First-principles data

Q: What does r2SCAN give for ordered Ba0.5Sr1.5Si (Pmc21)?
A: The incompressibility is 30 GPa.

Q: What does EAM (force field) give for FePd2PtNi4 (P2/m)?
A: The incompressibility is 176 GPa.